With r2SCAN+rVV10, we obtain for tetragonal AuCsI3 perovskite in No. 139 a unit cell volume of 809.6 Å³, a number of formula units Z of 4 and a volume per atom of 40.48 Å³.
With r²SCAN, we obtain for Sc8Ti intermetallic in No. 139 a unit cell volume (Z = 2) of 437.2 Å³.
Calculations on Na2K2SSe in No. 99 with DFT-LDA yield a unit cell volume of 151.5 Å³ and a number of formula units Z of 1.
Calculations on mercury zinc sulfide (Hg2ZnS3) in No. 19 with r2SCAN+rVV10 yield a unit cell volume (Z = 4) of 555.4 Å³ and a volume per atom of 23.14 Å³.
With r²SCAN, we obtain for Li8Fe2Pd9 intermetallic in No. 164 a unit cell volume of 260.5 Å³ and a number of formula units Z of 1.
With r²SCAN, we obtain for Te2SO9 in No. 65 a unit cell volume (Z = 2) of 306.2 Å³.
Calculations on Ti2F in R-3m with r²SCAN yield a unit cell volume (hexagonal axes, Z = 3) of 120.7 Å³.
With PBE+U, we obtain for silver vanadium cobalt oxide (AgV3Co2O8) in No. 2 a unit cell volume (Z = 1) of 162.0 Å³.